Simulation summary

| Formula | Space group | Theory | Shear modulus G [GPa] | Young modulus [GPa] | ν | ρ [g/cm³] | Bulk modulus of elasticity [GPa] | Universal anisotropy |
|---|---|---|---|---|---|---|---|---|
| orthorhombic CeRh$_2$O$_5$ | Pnma | r²SCAN | 77.2 | 207 | 0.34 | 7.78 | 217 | 0.25 |